Simulation summary

r²SCAN run on perovskite-type BLuRh3 finished: density = 11.56 g/cm³, energy above competing phases = -53 meV/atom, cohesive energy = 6.22 eV/atom, states at Fermi level = 0.62 per eV per atom